DFT results

r²SCAN+rVV10 with HSE06 band edges gives the layered hexagonal MgMoN$_2$ (0001)/zinc-blende BN (111)B heterojunction a valence offset (film less substrate) of 1.63 eV and a conduction offset (film less substrate) of -2.88 eV. r²SCAN+rVV10 with HSE06 band edges predicts that the bixbyite Dy$_2$O$_3$ (110)/cubic HfO$_2$ (110) heterojunction (remark: 4f levels left out) has a valence offset (film less substrate) of -0.62 eV and a conduction offset (film less substrate) of -0.56 eV.